ThTeF2 in Pmmn, -0.8% uniaxial strain along [001] / DFT-HSE06 / maximum distance from Te to its first-shell neighbors: 3.714 Å / mean strain normal to the load axis: 0.266 %